DFT results

r2SCAN run on dicopper tin trisulfide (010) surface (Imm2, orthorhombic), 11.4 Å film finished: mean distance to the nearest neighbour = 2.275 Å, distance between the film's outermost nuclei = 9.901 Å, shortest distance between two atoms = 2.226 Å